Within r2SCAN+rVV10, RhV3S8 in C2 is found to have a volume of the conventional unit cell of 439.9 Å³ and a number of atoms in the cell of 24. Within r2SCAN meta-GGA, AlGa2PS3 in #8 is found to have a volume of the conventional unit cell (Z = 2) of 300.7 Å³ and a volume per atom of 21.48 Å³. Sn2S3Te in P3m1 was studied in rev-vdW-DF2, where its volume of the conventional unit cell equals 151.1 Å³, its number of atoms in the cell equals 6 and its volume per atom equals 25.18 Å³. Fe11AgO17 in #8 was studied in PBE+U, where its volume of the conventional unit cell (Z = 2) equals 743.0 Å³.